Simulation summary

cubic ordered FeSi0.25Ge0.75 (Im-3m)
functional: hybrid DFT (HSE06)
bulk modulus: 231 GPa

tetragonal Ba2RuZn4 (I4/mmm)
functional: DFT (r2SCAN)
bulk modulus: 37 GPa

WTeSe (C2/m)
functional: r²SCAN+rVV10
bulk modulus: 45 GPa

hexagonal V4SiC3 (P63/mmc)
functional: DFT (r2SCAN)
bulk modulus: 253 GPa

tetragonal Hf2AuSi2 (P4/mbm)
functional: DFT (r2SCAN)
bulk modulus: 159 GPa

hexagonal Rh2Al5 (P63/mmc)
functional: DFT (r2SCAN)
bulk modulus: 142 GPa

triclinic SrHfV2O8 (P-1)
functional: r²SCAN+U
bulk modulus: 103 GPa

Ca8La8Fe8Sn7GeO48 (P1)
functional: r²SCAN+U
bulk modulus: 172 GPa

trigonal Co4NiCu (P3m1)
functional: DFT (PBEsol)
bulk modulus: 224 GPa

monoclinic Nb3Mo7 (C2/m)
functional: DFT (r2SCAN)
bulk modulus: 243 GPa

monoclinic LaMoBO6 (P21)
functional: DFT (r2SCAN)
bulk modulus: 101 GPa

trigonal BaBAsO5 (P3121)
functional: DFT (r2SCAN)
bulk modulus: 84 GPa

monoclinic SrCuCrSe3 (P21/m)
functional: DFT (r2SCAN)
bulk modulus: 56 GPa

monoclinic SrLaMgRuO6 (Pc)
functional: DFT (r2SCAN)
bulk modulus: 149 GPa

LiIn5P4Te2 (R3m)
functional: DFT (r2SCAN)
bulk modulus: 38 GPa

V4Ge2C (Pbam)
functional: DFT (r2SCAN)
bulk modulus: 187 GPa

orthorhombic LaScNi2 (Amm2)
functional: DFT (PBEsol)
bulk modulus: 78 GPa

ZnTe
functional: r²SCAN+rVV10
bulk modulus: 52 GPa
observed: bulk modulus = 51 GPa (zincblende)

monoclinic Ba3SrMg (C2/m)
functional: DFT (r2SCAN)
bulk modulus: 10 GPa

hexagonal EuPd2Al3 (P6/mmm)
functional: DFT (r2SCAN)
bulk modulus: 105 GPa

Zr2NiRh (Amm2)
functional: DFT (r2SCAN)
bulk modulus: 158 GPa

cubic LiVPtHg (F-43m)
functional: optB88-vdW
bulk modulus: 131 GPa

monoclinic Ti3WAl (C2/m)
functional: DFT (r2SCAN)
bulk modulus: 139 GPa

Z-phase TaCrN (P4/nmm)
functional: HSE12s
bulk modulus: 342 GPa

monoclinic Ca3LaO4 (C2/m)
functional: DFT (r2SCAN)
bulk modulus: 116 GPa

orthorhombic Ca3Si4 (Immm)
functional: DFT (r2SCAN)
bulk modulus: 61 GPa

monoclinic Y6Bi3SbTe2 (C2/m)
functional: r²SCAN+rVV10
bulk modulus: 64 GPa

orthorhombic Sc2InO (Cmcm)
functional: DFT (r2SCAN)
bulk modulus: 99 GPa

tetragonal LiMgMnMoO4 (I-4m2)
functional: r²SCAN+U
bulk modulus: 152 GPa

Rh3Ga (Pm-3m)
functional: DFT (LDA)
bulk modulus: 261 GPa

α′-Ag3In (Pm-3m)
functional: DFT (r2SCAN)
bulk modulus: 92 GPa

orthorhombic Zr2Ag3In3 (Pmmm)
functional: DFT (r2SCAN)
bulk modulus: 97 GPa